Computed values

Within DFT (r2SCAN), YBiO₄ (space group C2/c) (at a temperature of 600 K) is found to have a κ_lat (a axis) of 2.6 W/(m·K), a lattice thermal conductivity along [010] of 1.9 W/(m·K) and a c-axis lattice thermal conductivity of 2.5 W/(m·K).
Within DFT (r2SCAN), Sc2Ir2GaAl3 (space group Cm) is found to have an intraband plasma frequency of 4.26 eV, a root mean square (RMS) electron velocity on the Fermi surface of 4.61 ×10⁵ m/s, a bulk resistivity × electron mean free path of 13.3 ×10⁻¹⁶ Ω m², a lowest free-carrier plasma energy of 3.90 eV, a largest principal plasma frequency of 4.73 eV and a best-axis ρλ of 11.3 ×10⁻¹⁶ Ω m².
IrPt2Zn8 (space group Immm) was studied in DFT (r2SCAN), where its n(Ir 5d) per atom summed over filled states equals 8.6, its centroid of the occupied Ir 5d PDOS (E_F = 0) equals -2.76 eV, its n(Pt 5d) per atom summed over filled states equals 9.4, its centroid of the occupied Pt 5d PDOS (E_F = 0) equals -3.66 eV, its n(Zn 3d) per atom summed over filled states equals 10 and its centroid of the occupied Zn 3d PDOS (E_F = 0) equals -7.59 eV.
Y₂RhZn₂ (space group C2/c) was studied in DFT (r2SCAN), where its spectral width of the indefinite-permittivity range equals 0.00 eV and its interband ε_2 averaged over 800–2500 nm equals 41.
BaSrGaGe (space group Amm2) was studied in DFT (PBEsol), where its frequency of the lowest Γ-point optical mode (negative values denote imaginary frequencies) equals 76.86 1/cm.
CaHI(001) (P4/nmm) on BaS(100) (Fm-3m) was studied in r²SCAN+rVV10 with HSE06 band edges, where its VBO (CaHI relative to BaS) equals -1.69 eV and its CBO (CaHI relative to BaS) equals -0.836 eV.
Within AM05, lithium antimonide (space group Fm-3m) (sheared by +1.2% between the [110] and [001] axes) is found to have a frequency of the lowest Γ-point optical mode (negative values denote imaginary frequencies) of 185.1 1/cm.
Within r²SCAN with spin–orbit coupling, holes in SrCaMo2O8 (space group I-4m2) (remark: The holes are so heavy that they may hop rather than move in bands, which the calculation assumes) is found to have a thermopower at 600 K for a doping level of 1e+18 cm⁻³ of 882 μV K⁻¹, a thermopower at 600 K for a doping level of 1e+19 cm⁻³ of 684 μV K⁻¹, a thermopower at 600 K for a doping level of 1e+20 cm⁻³ of 485 μV K⁻¹ and a thermopower at 600 K for a doping level of 1e+21 cm⁻³ of 288 μV K⁻¹.
Pm on Ba's site in Ba3W2O9 (space group R-3c) was studied in r²SCAN with HSE06 band edges, where its luminescence band width at 300 K for capture of a hole by the defect with charge 0 equals 0.67 eV.
Mg on Tb's site in CsTbZnSe3 (space group Cmcm) was studied in r²SCAN+rVV10 with HSE06 band edges (remark: further charges may be stable; 4f levels left out), where its trap level E_t − E_v (0/-) equals 0.70 eV and its trap depth E_c − E_t (0/-) equals 2.29 eV.
A N_O center in Cs₂MoOBr₅ (space group I4mm) (1-in-4 replacement) was studied in SCAN0, where its computed electronic gap between occupied and empty levels equals 2.623 eV, its total spin moment m_s of the cell equals 3 μB and its maximum atom-resolved spin moment equals 0.939 μB.
Ca₂MnO₃ (space group Immm) was studied in hybrid DFT (HSE06), where its maximum absolute local magnetic moment on Mn (atomic-sphere integration) equals 4.32 μB.
Within DFT (r2SCAN), Hf3SnO8 (space group P-43m) is found to have a cell parameter a of 5.099 Å, a ρ of 9.795 g cm⁻³ and an average nearest-neighbour interatomic distance of 2.058 Å.
cubic SrTiO3 (space group Pm-3m) was studied in r²SCAN+U, where its ρ equals 5.09 g cm⁻³ and its signed distance to the hull of all other phases (positive above) equals -47 meV atom⁻¹. When it is measured, the density is 5.116 g/cm³ (perovskite, cubic, 298 K, X-ray).
HgZn₃Te₄ (space group P-43m) was studied in DFT (r2SCAN), where its λ (r2SCAN, 0.1 holes/atom) equals 0.26, its Allen–Dynes log-average phonon frequency (0.1 holes/atom, r2SCAN) equals 7.7 meV, its T_c (anisotropic, r2SCAN, 0.1 holes/atom) equals 0.0 K and its superconducting T_c at 0.1 holes/atom (r2SCAN) equals 0.0 K.
Within DFT (r2SCAN), YCuGa₂ (space group Cmcm) is found to have a formation energy from the elements of -0.60 eV atom⁻¹.
La₂BiTe (space group Cmme) was studied in hybrid DFT (HSE06) (remark: doubtful: it includes the strain energy of another functional's geometry), where its relative energy vs. I41/amd ordering equals 2.309 meV atom⁻¹.
Within DFT (PBEsol), MnPtCu₂ (space group I4/mmm) is found to have a net magnetization of 1.01 Bohr magnetons per atom.
Within DFT (LDA), MgMoN₂ (space group P-6m2) (remark: doubtful: it includes the strain energy of another functional's geometry) is found to have a formation energy from the elements of -1.02 eV atom⁻¹.
Within DFT (r2SCAN), TaWMo₄ (space group Cmmm) (-1% biaxial strain parallel to (010)) is found to have a distance from Mo to its farthest first-shell neighbor of 2.752 Å and a perpendicular strain ε_⊥ along the (010) normal of 0.691 %.
Within DFT (r2SCAN), TiVMnCo (space group P4mm) is found to have a Ti 3d PDOS at E_F (states/eV/Ti atom) of 0.59, a V 3d PDOS at E_F (states/eV/V atom) of 1.25, a Mn 3d PDOS at E_F (states/eV/Mn atom) of 0.38 and a Co 3d PDOS at E_F (states/eV/Co atom) of 0.43.
colquiriite LiCAF was studied in r²SCAN+D3, where its compression modulus equals 77 GPa.
Within DFT (r2SCAN), Ca₃TaAs₃O (space group Pnma) is found to have a n(Ta 5d) per atom summed over filled states of 3.5, an occupied Ta 5d band center relative to the valence band maximum of -2.76 eV, a n(As 4s) per atom summed over filled states of 1.7, an occupied As 4s band center relative to the valence band maximum of -9.66 eV, a n(As 4p) per atom summed over filled states of 4.5 and an occupied As 4p band center relative to the valence band maximum of -1.48 eV.
Within hybrid DFT (HSE06), Rb₃MoO₃F₃ (space group R3) is found to have a computed band gap of 5.57 eV.
Sc6Sn2B (space group Fm-3m) was studied in DFT (r2SCAN), where its modulus of rigidity equals 47.0 GPa, its modulus of elasticity equals 116 GPa, its Poisson coefficient equals 0.24, its ρ equals 4.47 g cm⁻³, its bulk modulus under hydrostatic loading equals 74.3 GPa and its universal anisotropy index A^U equals 0.40.
Mn₂RhZn (space group F-43m) was studied in DFT (r2SCAN), where its compression modulus equals 132 GPa.
Y₃MgAl₈ (space group P3m1) was studied in DFT (r2SCAN), where its R(450 nm) equals 62 %, its R(550 nm) equals 62 %, its R(633 nm) equals 60 % and its R(650 nm) equals 60 %.
Within r²SCAN+rVV10 with HSE06 band edges, a Pr_Ca center in Ca₈AsP₃I₄ (space group R-3m) (Wyckoff position 6c at (0, 0, 0.27), growth conditions giving the defect its lowest formation energy) (remark: further charges may be stable) is found to have a formation energy at the VBM for charge state +1 of -1.45 eV and a formation energy at the VBM for charge state -2 of 6.06 eV.
Within r²SCAN+U, Na3CrF6 (space group P21/c) is found to have a √⟨u_a²⟩ of F at 298 K of 0.126 Å, a F rms displacement from equilibrium along b, ⟨u_b²⟩^(1/2), at 298 K of 0.122 Å and an rms displacement of F along c at 298 K of 0.132 Å.
Within DFT (r2SCAN), YbSb2S4 (space group Pnma) is found to have a density of states at the Fermi level with spin-orbit coupling of 0.76 per eV per atom.
K2NaAl3Sn15 (space group P1) (temperature: 900, bands: hse06, carriers: holes, doping: 19) was studied in strained cells' levels (r²SCAN, without spin-orbit coupling), where its deformation potential E_def of the valence band equals 2.0 eV.
Within PET-OMAD-S (machine-learned potential), Sc₆IrTeSe (space group P-62c) is found to have a volume per atom of 20.4 Å3/atom.